Computed values

In the lab, LiCl (Fm-3m) shows a C44 of 24.6 GPa (single crystal, 300 K). B1 lithium chloride was studied in vdW-DF-cx, where its single-crystal elastic constant C33 equals 64.7 GPa, its single-crystal elastic constant C44 equals 25.5 GPa and its single-crystal elastic constant C66 equals 25.5 GPa.
Hf₂Al [#194] was studied in PBEsol, where its single-crystal elastic constant C33 equals 225.8 GPa, its single-crystal elastic constant C44 equals 66.48 GPa, its ħω_p (directional average) equals 4.006 eV, its Drude ħω_p (ab-plane component) equals 3.805 eV, its Drude plasma energy ħω_p along the c axis equals 4.379 eV and its direction-averaged ρλ equals 11.99 10⁻¹⁶ Ω m².
Within PBEsol, BaCuSn [P4/nmm] is found to have a single-crystal elastic constant C33 of 47.19 GPa, a single-crystal elastic constant C44 of 7.05 GPa, a ħω_p (directional average) of 3.285 eV, a Drude ħω_p (ab-plane component) of 3.952 eV, a Drude plasma energy ħω_p along the c axis of 1.074 eV and a direction-averaged ρλ of 19.77 10⁻¹⁶ Ω m².
Experiment gives Pd (Fm-3m) a C44 of 71.7 GPa (single crystal). Pd (palladium) was studied in revPBE+D3, where its single-crystal elastic constant C33 equals 246 GPa, its single-crystal elastic constant C44 equals 81.9 GPa and its single-crystal elastic constant C66 equals 81.9 GPa.
When EuTe (Fm-3m) is measured, the C44 is 16.3 GPa (77.6 K). rock-salt europium monotelluride was studied in r²SCAN+D3, where its single-crystal elastic constant C33 equals 102 GPa, its single-crystal elastic constant C44 equals 17.2 GPa and its single-crystal elastic constant C66 equals 17.2 GPa.
Within r2SCAN, Ti2RhPtSi2 [P-6m2] is found to have a single-crystal elastic constant C33 of 243.5 GPa, a single-crystal elastic constant C44 of 44.53 GPa, a Poisson's ratio (Voigt–Reuss–Hill average) of 0.351, a v_L (polycrystal) of 5.730 km s⁻¹, a shear sound speed (polycrystalline) of 2.742 km s⁻¹ and a Debye temperature (elastic) of 378.6 K.
ordered Mg₀.₄Hg₀.₆Te [#119] was studied in r2SCAN, where its single-crystal elastic constant C33 equals 47.63 GPa, its single-crystal elastic constant C44 equals 19.25 GPa, its Poisson's ratio (Voigt–Reuss–Hill average) equals 0.343, its v_L (polycrystal) equals 3.050 km s⁻¹, its shear sound speed (polycrystalline) equals 1.493 km s⁻¹ and its Debye temperature (elastic) equals 152.9 K.
Within PBEsol, Pt2Cu7 [P-31m] is found to have a single-crystal elastic constant C33 of 309.9 GPa, a single-crystal elastic constant C44 of 55.74 GPa, a Poisson's ratio (Voigt–Reuss–Hill average) of 0.352, a v_L (polycrystal) of 4.727 km s⁻¹, a shear sound speed (polycrystalline) of 2.262 km s⁻¹ and a Debye temperature (elastic) of 327.6 K.
CuInTe₂ (copper indium ditelluride) [#122] was studied in SCAN, where its single-crystal elastic constant C33 equals 67.0 GPa, its single-crystal elastic constant C44 equals 30.2 GPa and its single-crystal elastic constant C66 equals 30.7 GPa.
cubic perovskite thallium manganese trichloride [#221] was studied in optB86b-vdW, where its single-crystal elastic constant C33 equals 66.9 GPa, its single-crystal elastic constant C44 equals 17.9 GPa and its single-crystal elastic constant C66 equals 17.9 GPa.
karrooite (magnesium dititanate) was studied in r²SCAN+D4, where its single-crystal elastic constant C33 equals 273 GPa, its single-crystal elastic constant C44 equals 83.9 GPa and its single-crystal elastic constant C66 equals 55.3 GPa.
Au2AlInO4 [R-3m] was studied in r2SCAN, where its single-crystal elastic constant C33 equals 439.4 GPa, its single-crystal elastic constant C44 equals 23.67 GPa, its Poisson's ratio (Voigt–Reuss–Hill average) equals 0.365, its v_L (polycrystal) equals 4.825 km s⁻¹, its shear sound speed (polycrystalline) equals 2.223 km s⁻¹ and its Debye temperature (elastic) equals 318.3 K.
Within LDA, Sr₂MgH₆ [#164] is found to have a single-crystal elastic constant C33 of 105.6 GPa, a single-crystal elastic constant C44 of 45.46 GPa, a Poisson's ratio (Voigt–Reuss–Hill average) of 0.169, a v_L (polycrystal) of 5.710 km s⁻¹, a shear sound speed (polycrystalline) of 3.603 km s⁻¹ and a Debye temperature (elastic) of 524.7 K.
half-Heusler ZrCoSb [F-43m] was studied in vdW-DF2, where its single-crystal elastic constant C33 equals 211 GPa, its single-crystal elastic constant C44 equals 54.5 GPa and its single-crystal elastic constant C66 equals 54.5 GPa.
Experimentally, PbMoO4 (I41/a) has a C33 of 92 GPa (wulfenite, 298 K), a C44 of 26.4 GPa (wulfenite, single crystal, 298 K) and a C66 of 35.4 GPa (wulfenite, single crystal, 298 K). Within MS2, wulfenite (lead molybdenum oxide) is found to have a single-crystal elastic constant C33 of 97.2 GPa, a single-crystal elastic constant C44 of 25.7 GPa and a single-crystal elastic constant C66 of 39.5 GPa.
Measurements on FeCr2O4 (Fd-3m) find a C44 of 116.7 GPa (chromite, single crystal, 298 K). spinel ferrous chromite was studied in r²SCAN+D3 (remark: D3 may have made this false), where its single-crystal elastic constant C33 equals 259 GPa, its single-crystal elastic constant C44 equals 80.0 GPa and its single-crystal elastic constant C66 equals 80.0 GPa.